Simulation summary

When rock-salt LaSb (space group Fm-3m) is calculated with DFT-r2SCAN, the bulk modulus B_0 is 55 GPa. Experiment gives LaSb (Fm-3m) a bulk modulus of 71.5 GPa.
When K2CoH5 (space group #123) is calculated with DFT-r2SCAN, the net magnetic moment μ is 0.0 μB/atom.
When cubic PbVO3 is calculated with DFT-r2SCAN, the largest local moment is 0.87 μB, the spontaneous magnetization is 0.20 T, the absolute spin polarisation at the Fermi level is 100 % and the energetic preference for ferromagnetism over the lowest-lying alternative ordering is 14.4 meV per magnetic atom.
We ran r2SCAN+D4 on La2TeI4 (space group #11) (remark: the crystal is unstable) and found that its ΔE for I(s) release is 1.63 eV atom⁻¹.